Calculated properties

Task: estimate the DFT (r2SCAN) result for cesium metaphosphate (space group P2₁/c).
Answer: shear modulus 11 GPa and Young's modulus 30 GPa

Task: estimate the DFT (r2SCAN) result for double perovskite Ca₂ScOsO₆.
Answer: shear modulus 90.2 GPa, Young's modulus 230 GPa, Poisson ratio 0.28, density 5.73 g/cm³, hydrostatic bulk modulus 172 GPa and universal anisotropy index 0.18

Q: What does r²SCAN+U give for CoGeF₆ (space group R3̄)?
A: The shear modulus is 34.2 GPa, the Young's modulus is 77.6 GPa, the Poisson ratio is 0.14, the density is 4.29 g/cm³, the hydrostatic bulk modulus is 31.2 GPa and the universal anisotropy index is 3.2.

Q: What does DFT (r2SCAN) give for PrMoO₄Br (space group P1̄)?
A: The shear modulus is 19.8 GPa, the Young's modulus is 52.7 GPa, the Poisson ratio is 0.33, the density is 4.66 g/cm³, the hydrostatic bulk modulus is 46.7 GPa and the universal anisotropy index is 4.1.

Q: What does DFT (r2SCAN) give for Mn2Pd6Sb (space group C2/m)?
A: The shear modulus is 41.9 GPa, the Young's modulus is 115 GPa, the Poisson ratio is 0.37, the density is 10.3 g/cm³, the hydrostatic bulk modulus is 145 GPa and the universal anisotropy index is 1.5.

Task: estimate the DFT (r2SCAN) result for Nb-1212 (Sr₂GdCu₂NbO₈) (space group I4/mcm).
Answer: shear modulus 79.3 GPa, Young's modulus 201 GPa, Poisson ratio 0.27, density 6.52 g/cm³, hydrostatic bulk modulus 140 GPa and universal anisotropy index 0.46

Q: What does DFT (r2SCAN) give for Sr₅Ge₂As (space group I4/mcm)?
A: The shear modulus is 25.6 GPa, the Young's modulus is 61.9 GPa, the Poisson ratio is 0.21, the density is 4.28 g/cm³, the hydrostatic bulk modulus is 34.7 GPa and the universal anisotropy index is 0.23.

Task: estimate the DFT (r2SCAN) result for SnSbO4 (space group Cmmm).
Answer: shear modulus 81.0 GPa, Young's modulus 212 GPa, Poisson ratio 0.31, density 6.60 g/cm³, hydrostatic bulk modulus 182 GPa and universal anisotropy index 1.8

Task: estimate the DFT (r2SCAN) result for VRu₃Si₂ (space group P4/mmm).
Answer: shear modulus 127 GPa, Young's modulus 329 GPa, Poisson ratio 0.30, density 8.94 g/cm³, hydrostatic bulk modulus 273 GPa and universal anisotropy index 0.18

Q: What does DFT (r2SCAN) give for Ta2C (space group P-31m)?
A: The shear modulus is 150 GPa and the Young's modulus is 382 GPa.

Task: estimate the DFT (r2SCAN) result for FeAs₄ (space group C222₁).
Answer: shear modulus 86.9 GPa, Young's modulus 207 GPa, Poisson ratio 0.19, density 6.73 g/cm³, hydrostatic bulk modulus 110 GPa and universal anisotropy index 0.38

Task: estimate the DFT (r2SCAN) result for CrRh₂Zn (space group Fm3̄m).
Answer: shear modulus 88.7 GPa, Young's modulus 232 GPa, Poisson ratio 0.31, density 10 g/cm³, hydrostatic bulk modulus 200 GPa and universal anisotropy index 1.1

Q: What does r²SCAN+U give for MnInO3 (space group P63cm)?
A: The shear modulus is 68.7 GPa, the Young's modulus is 183 GPa, the Poisson ratio is 0.33, the density is 6.24 g/cm³, the hydrostatic bulk modulus is 184 GPa and the universal anisotropy index is 0.76.

Q: What does r²SCAN+rVV10 give for La₄ZrAs₅ (space group I4)?
A: The shear modulus is 47.7 GPa, the Young's modulus is 119 GPa, the Poisson ratio is 0.24, the density is 6.24 g/cm³, the hydrostatic bulk modulus is 77.1 GPa and the universal anisotropy index is 0.91.

Q: What does DFT (r2SCAN) give for NbMnNi₂ (space group P4/mmm)?
A: The shear modulus is 91.2 GPa, the Young's modulus is 234 GPa, the Poisson ratio is 0.28, the density is 8.71 g/cm³, the hydrostatic bulk modulus is 176 GPa and the universal anisotropy index is 0.86.

Q: What does DFT (r2SCAN) give for LiGe₃SbTe₅ (space group Cm)?
A: The shear modulus is 15 GPa and the Young's modulus is 39 GPa.